Computed values

Compound & Symmetry & Functional & Result \\
\hline
C$_2$As$_2$F$_{12}$N$_2$Te$_4$ & P2$_1$/c, No. 14 & PET-OMat-S+D3(BJ) (machine-learned potential) & cell volume 810.7 Å³; number of atoms in the cell 44 \\
Ba$_2$BiCmO$_6$ & P2$_1$/c, No. 14 & r²SCAN & cell volume (20 atoms) 330.4 Å³; volume per atom 16.52 Å³ \\
Ca4ErO(BO3)3 & Cm & r²SCAN & cell volume (36 atoms) 441.0 Å³ \\
rubidium calcium trichloride & P4/mbm, No. 127 & HSE06 & cell volume (Z = 2) 307.9 Å³ \\
Sc6P3TeSe2 & C2/m & r2SCAN+D3(BJ) & cell volume (24 atoms) 480.3 Å³ \\
WMoO$_5$ & Cmcm, No. 63 & PET-OMAD-S (machine-learned potential) & cell volume (Z = 4) 489.8 Å³ \\
GaNb$_5$P$_2$ & I4/mcm, No. 140 & r²SCAN & cell volume 510.7 Å³; number of atoms in the cell 32; volume per atom 15.96 Å³ \\
Pt$_3$PdZn$_2$Si$_4$ & C2, No. 5 & PET-OMat-S (machine-learned potential) & cell volume (20 atoms) 327.6 Å³ \\
Ga$_6$Sr$_5$O$_{14}$ & Cmc2$_1$, No. 36 & r²SCAN & cell volume (Z = 4) 1477 Å³ \\
Ni3Pd2In8 & Cmmm & r²SCAN & cell volume (26 atoms) 497.9 Å³ \\
B1 indium(III) nitride & - & r²SCAN & cell volume (8 atoms) 101.3 Å³ \\
CoLu$_6$Br$_{10}$ & P$\bar{1}$, No. 2 & r2SCAN+rVV10 & cell volume 484.3 Å³; number of atoms in the cell 17 \\